DFT results

1. InPF6 (R-3): AM05 CBM effective mass 0.77 m₀